* AlLiF$_{4}$ [Cccm], gap: HSE06, wavelength: 589, thickness: 500: r²SCAN with independent particles and HSE06's gap electronic permittivity by independent particles 1.74
* Zr$_{2}$PbSrS$_{6}$ [Pmc2$_{1}$]: PBEsol, Reuss's bound at 300 K Reuss bulk modulus at 300 K by PBEsol 73 GPa